Task: estimate the harmonic phonons (r2SCAN+U, with PBEsol+U's Born charges) result for cubic Cr<sub>2</sub>Mn<sub>3</sub>Si<sub>3</sub>O<sub>12</sub> (Ia-3d).
Answer: root-mean-square displacement of O along one axis at 298 K by r2SCAN+U 0.075 Å and mean frequency of O's phonons by r2SCAN+U 497 cm⁻¹